Computed values

Compound; Symmetry; Case; Method; Remark; Result
ordered In₀.₂₅Al₀.₇₅P; Amm2; -; M11; -; calculated electronic band gap 6.19 eV
KH₂PO₃S; Cm; -; r2SCAN; signs depend on the cell's orientation; "d11 coefficient 1.7 pC/N; d12 coefficient -7.3 pC/N; d13 coefficient -2.6 pC/N; d15 coefficient 1.0 pC/N; d24 coefficient 15.9 pC/N; d26 coefficient -13.7 pC/N"
silicon (Si); -; Zn–S defect pair (Zn_Si–S_Si); r2SCAN; at or just beyond a band edge in HSE06; acceptor ionization energy (0/−) 0.90 eV
Mg2SiO4; P-3m1; interstitial Si; HSE06; further charges may be stable; "E(4+/2+) - E_VBM 3.10 eV; E_CBM - E(4+/2+) 3.56 eV; E(2+/+) - E_VBM 4.70 eV; E_CBM - E(2+/+) 1.96 eV; E(+/0) - E_VBM 5.03 eV; donor ionization energy (+/0) 1.64 eV"